| formula | space group | case | method | remark | result |
|---|---|---|---|---|---|
| Na₂SiO₂(OH)₂·4H₂O | P1̄ | missing hydrogen atom, site 2i at 0.28 0.92 0.44 | r²SCAN+rVV10 with HSE06 band edges | - | zero phonon line (electron capture at charge 0) 4.33 eV; relaxation energy (electron capture at charge 0) 1.50 eV; mean phonon energy (electron capture at charge 0) 142 meV; classical barrier to nonradiative capture (electron capture at charge 0) 1.34 eV; emission peak if radiative (electron capture at charge 0) 2.83 eV; emission width at 300 K (electron capture at charge 0) 1.09 eV |
| wurtzite GaP | P63mc | interstitial P | r²SCAN with HSE06 band edges | - | zero phonon line (hole capture at charge -1) 1.16 eV; relaxation energy (hole capture at charge -1) 0.28 eV; mean phonon energy (hole capture at charge -1) 28 meV; lower bound on the Huang Rhys factor (hole capture at charge -1) 9.9; classical barrier to nonradiative capture (hole capture at charge -1) 0.69 eV; emission peak if radiative (hole capture at charge -1) 0.88 eV |
| monoclinic germanium phosphide | - | carbon substitutional on phosphorus, site 4i at 0.34 0 0.32 | r²SCAN+rVV10 with HSE06 band edges | - | zero phonon line (electron capture at charge 0) 0.80 eV; relaxation energy (electron capture at charge 0) 0.17 eV; mean phonon energy (electron capture at charge 0) 31 meV; lower bound on the Huang Rhys factor (electron capture at charge 0) 5.7; classical barrier to nonradiative capture (electron capture at charge 0) 0.57 eV; emission peak if radiative (electron capture at charge 0) 0.63 eV |
| Cd3ZnS4 | P-43m | N on S's site | r²SCAN with HSE06 band edges | - | zero phonon line (electron capture at charge 0) 1.66 eV; relaxation energy (electron capture at charge 0) 0.34 eV; mean phonon energy (electron capture at charge 0) 30 meV; lower bound on the Huang Rhys factor (electron capture at charge 0) 11.2; classical barrier to nonradiative capture (electron capture at charge 0) 1.30 eV; emission peak if radiative (electron capture at charge 0) 1.32 eV |
| barium hexafluoroantimonate | P1̄ | interstitial hydrogen atom | r²SCAN+rVV10 with HSE06 band edges | - | zero phonon line (hole capture at charge 0) 5.28 eV; relaxation energy (hole capture at charge 0) 2.23 eV; mean phonon energy (hole capture at charge 0) 55 meV; lower bound on the Huang Rhys factor (hole capture at charge 0) 40.8; classical barrier to nonradiative capture (hole capture at charge 0) 1.05 eV; emission peak if radiative (hole capture at charge 0) 3.05 eV |
| MgPSeS₂ | C2/m | interstitial hydrogen atom | r²SCAN+rVV10 with HSE06 band edges | - | zero phonon line (electron capture at charge 0) 1.88 eV; relaxation energy (electron capture at charge 0) 1.56 eV |
| In₂O(PO₄) | P1̄ | missing phosphorus atom | r²SCAN with HSE06 band edges | - | zero phonon line (hole capture at charge -3) 1.73 eV; relaxation energy (hole capture at charge -3) 0.67 eV; mean phonon energy (hole capture at charge -3) 38 meV; lower bound on the Huang Rhys factor (hole capture at charge -3) 17.8; classical barrier to nonradiative capture (hole capture at charge -3) 0.42 eV; emission peak if radiative (hole capture at charge -3) 1.06 eV |
| zinc beryllium selenide ZnBeSe₂ | I4̄2d | missing selenium atom | r²SCAN with HSE06 band edges | further charges may be stable | zero phonon line (electron capture at charge +2) 1.95 eV; relaxation energy (electron capture at charge +2) 0.79 eV; mean phonon energy (electron capture at charge +2) 19 meV; lower bound on the Huang Rhys factor (electron capture at charge +2) 41.9; classical barrier to nonradiative capture (electron capture at charge +2) 0.42 eV; emission peak if radiative (electron capture at charge +2) 1.16 eV |
| Sb2Te3 | C2/m | Sb vacancy, site 4i at 0.02 0 0.29 | r²SCAN+rVV10 with HSE06 band edges | - | zero phonon line (hole capture at charge 0) 0.36 eV; relaxation energy (hole capture at charge 0) 0.20 eV |
| Mg2SiO4 | Cmc21 | O vacancy, site 4a at 0 0.29 0.64 | r²SCAN with HSE06 band edges | further charges may be stable | zero phonon line (hole capture at charge +1) 3.79 eV; relaxation energy (hole capture at charge +1) 1.75 eV; mean phonon energy (hole capture at charge +1) 69 meV; lower bound on the Huang Rhys factor (hole capture at charge +1) 25.3; classical barrier to nonradiative capture (hole capture at charge +1) 0.59 eV; emission peak if radiative (hole capture at charge +1) 2.04 eV |
| RbIn5S8 | C2/m | interstitial S | r²SCAN with HSE06 band edges | further charges may be stable | zero phonon line (hole capture at charge +1) 1.31 eV; relaxation energy (hole capture at charge +1) 1.19 eV |
| 3C-silicon carbide | - | yttrium substitutional on silicon | DD-RSH-CAM | - | zero phonon line (electron capture at charge 0) 1.30 eV; relaxation energy (electron capture at charge 0) 0.53 eV; mean phonon energy (electron capture at charge 0) 71 meV; lower bound on the Huang Rhys factor (electron capture at charge 0) 7.5; classical barrier to nonradiative capture (electron capture at charge 0) 0.28 eV; emission peak if radiative (electron capture at charge 0) 0.77 eV |
| germanium disulfide | I4̄2d | phosphorus substitutional on sulfur | r²SCAN with HSE06 band edges | - | zero phonon line (hole capture at charge -1) 1.91 eV; relaxation energy (hole capture at charge -1) 0.34 eV; mean phonon energy (hole capture at charge -1) 43 meV; lower bound on the Huang Rhys factor (hole capture at charge -1) 7.9; classical barrier to nonradiative capture (hole capture at charge -1) 1.82 eV; emission peak if radiative (hole capture at charge -1) 1.57 eV |
| thallium copper tantalum sulfide Tl₃Cu₃Ta₂S₈ | C2 | manganese substitutional on tantalum | r²SCAN+rVV10 with HSE06 band edges | - | zero phonon line (electron capture at charge 0) 1.34 eV; relaxation energy (electron capture at charge 0) 0.47 eV; mean phonon energy (electron capture at charge 0) 37 meV; classical barrier to nonradiative capture (electron capture at charge 0) 0.40 eV; emission peak if radiative (electron capture at charge 0) 0.87 eV; emission width at 300 K (electron capture at charge 0) 0.40 eV |
| Ag₂Al₂TeSe₃ | C2 | missing tellurium atom | r²SCAN+rVV10 with HSE06 band edges | - | zero phonon line (hole capture at charge -1) 1.53 eV; relaxation energy (hole capture at charge -1) 0.27 eV; mean phonon energy (hole capture at charge -1) 23 meV; classical barrier to nonradiative capture (hole capture at charge -1) 1.47 eV; emission peak if radiative (hole capture at charge -1) 1.26 eV; emission width at 300 K (hole capture at charge -1) 0.29 eV |
| GeSiO₄ | P3₁21 | fluorine substitutional on oxygen, site 6c at 0.13 0.72 0.79 | r²SCAN with HSE06 band edges | - | zero phonon line (hole capture at charge 0) 4.27 eV; relaxation energy (hole capture at charge 0) 2.20 eV; mean phonon energy (hole capture at charge 0) 58 meV; lower bound on the Huang Rhys factor (hole capture at charge 0) 37.9; classical barrier to nonradiative capture (hole capture at charge 0) 0.49 eV; emission peak if radiative (hole capture at charge 0) 2.07 eV |
| La3CoWO6S3 | P63/m | Mg on La's site | r²SCAN with HSE06 band edges | further charges may be stable | zero phonon line (electron capture at charge 0) 1.38 eV; relaxation energy (electron capture at charge 0) 0.40 eV; mean phonon energy (electron capture at charge 0) 36 meV; lower bound on the Huang Rhys factor (electron capture at charge 0) 11.3; classical barrier to nonradiative capture (electron capture at charge 0) 0.59 eV; emission peak if radiative (electron capture at charge 0) 0.98 eV |
| barium zinc tin sulfide BaZnSnS₄ | Fdd2 | missing zinc atom, site 16b at 0.07 0.13 0.21 | r²SCAN+rVV10 with HSE06 band edges | further charges may be stable | zero phonon line (electron capture at charge -1) 1.75 eV; relaxation energy (electron capture at charge -1) 0.59 eV; mean phonon energy (electron capture at charge -1) 28 meV; lower bound on the Huang Rhys factor (electron capture at charge -1) 21.3; classical barrier to nonradiative capture (electron capture at charge -1) 0.57 eV; emission peak if radiative (electron capture at charge -1) 1.16 eV |
| In₄AsP₃ | P4̄3m | germanium substitutional on phosphorus | HSE06 hybrid DFT | - | zero phonon line (electron capture at charge 0) 0.93 eV; relaxation energy (electron capture at charge 0) 0.25 eV; mean phonon energy (electron capture at charge 0) 22 meV; lower bound on the Huang Rhys factor (electron capture at charge 0) 11.5; classical barrier to nonradiative capture (electron capture at charge 0) 0.46 eV; emission peak if radiative (electron capture at charge 0) 0.68 eV |
| ZB gallium arsenide | - | tin substitutional on arsenic | r²SCAN with HSE06 band edges | - | zero phonon line (electron capture at charge 0) 0.93 eV; relaxation energy (electron capture at charge 0) 0.12 eV; mean phonon energy (electron capture at charge 0) 28 meV; lower bound on the Huang Rhys factor (electron capture at charge 0) 4.3; classical barrier to nonradiative capture (electron capture at charge 0) 1.34 eV; emission peak if radiative (electron capture at charge 0) 0.81 eV |
| Ag₂CdSnSeS₃ | Cm | missing sulfur atom, site 4b at 0.37 0.26 0.24 | r²SCAN+rVV10 with HSE06 band edges | further charges may be stable | zero phonon line (hole capture at charge +1) 0.62 eV; relaxation energy (hole capture at charge +1) 0.20 eV; mean phonon energy (hole capture at charge +1) 19 meV; lower bound on the Huang Rhys factor (hole capture at charge +1) 10.4; classical barrier to nonradiative capture (hole capture at charge +1) 0.22 eV; emission peak if radiative (hole capture at charge +1) 0.42 eV |
| InGaO3 | R-3 | interstitial O | r²SCAN with HSE06 band edges | - | zero phonon line (electron capture at charge +1) 2.25 eV; relaxation energy (electron capture at charge +1) 1.01 eV; mean phonon energy (electron capture at charge +1) 71 meV; lower bound on the Huang Rhys factor (electron capture at charge +1) 14.1; emission peak if radiative (electron capture at charge +1) 1.25 eV |
| Ca₃B₂N₄ | Pnnm | lithium substitutional on calcium, site 4g at 0.25 0.24 0 | r²SCAN with HSE06 band edges | further charges may be stable | zero phonon line (electron capture at charge 0) 3.08 eV; relaxation energy (electron capture at charge 0) 0.62 eV; mean phonon energy (electron capture at charge 0) 64 meV; lower bound on the Huang Rhys factor (electron capture at charge 0) 9.6; classical barrier to nonradiative capture (electron capture at charge 0) 2.44 eV; emission peak if radiative (electron capture at charge 0) 2.46 eV |
| sapphire (alumina) | - | interstitial copper atom | r²SCAN with HSE06 band edges | - | zero phonon line (electron capture at charge +2) 5.20 eV; relaxation energy (electron capture at charge +2) 1.41 eV; mean phonon energy (electron capture at charge +2) 88 meV; lower bound on the Huang Rhys factor (electron capture at charge +2) 16.0; classical barrier to nonradiative capture (electron capture at charge +2) 2.57 eV; emission peak if radiative (electron capture at charge +2) 3.80 eV |